Compound & Symmetry & System & Theory & Result \\
\hline
triclinic Bi4MgO8 & P-1, #2 & - & HSE06 & calculated bandgap 1.71 eV \\
HfPd2Au6 & C2/m & - & r2SCAN & perceptual lightness L* 78; color coordinate a* 0.00; b* value 0.00; CIELAB chroma C* 0.00 \\
orthorhombic KTlTe & Pnma, #62 & - & r²SCAN+rVV10 & potassium 3p occupation number per atom 6.0; VBM-referenced center of mass of the occupied K 3p partial DOS -14.98 eV; thallium 6s occupation number per atom 1.9; VBM-referenced center of mass of the occupied Tl 6s partial DOS -5.52 eV; thallium 6p occupation number per atom 1.3; tellurium 5s occupation number per atom 1.8 \\
SrCu2GeS4 & P3221 & Ge vacancy, in the growth that favours it most & r²SCAN with HSE06 band edges & defect formation energy ΔHD,q (q = -4, EF = EV) 9.07 eV \\
hexagonal Ti6VSb2 & P-62m, #189 & neutral v_Sb, 27-atom supercell & HSEsol & electronic DOS in a window of about ±0.4 eV centered on the Fermi energy 0.737 states/eV per atom \\
trigonal CaMg5As4(11-20) & P-3m1, #164 & 4.3 Å thick film & HSE06 & calculated bandgap 1.80 eV \\
monoclinic MgAgInTe3 & Cm, #8 & - & PBEsol & lowest ω_opt(Γ) (< 0 if imaginary) 28.89 1/cm \\
monoclinic Cr2Rh6Pt & C2/m, #12 & - & r2SCAN & density of states at the Fermi level 1.05 per eV per atom \\